DFT results

| Compound | Space group | Method | Unscreened plasma energy of free electrons [eV] | Least unscreened plasma energy over polarisations [eV] | Lowest plasmon [eV] | Plasmonic quality −ε1/ε2 at 633 nm | Sunlight absorbed by an opaque piece [%] | Daylight through a 10 nm film [%] |
|---|---|---|---|---|---|---|---|---|
| Zr2AuGa | P4/mmm | r2SCAN | 4.95 | 3.43 | 14.14 | 0.01 | 42 | 25 |